Computed values

PBEsol predicts that hexagonal Li3Ir2Pd (No. 187) has an electrical resistivity due to phonon scattering at 300 K along the least resistive direction, with spin-orbit interaction of 6.49 μΩ-cm, a ρ_max/ρ_min over crystal directions (SOC included) of 88.62, a Ziman resistivity ρe-ph at T = 77 K with spin-orbit coupling (SOC) of 1.63 μΩ-cm, a phonon-limited TCR at 300 K with SOC of 0.36 % per K, a τ_Drude (300 K, SOC) of 15.9 fs and a PBEsol+SOC intraband plasma frequency of 5.64 eV.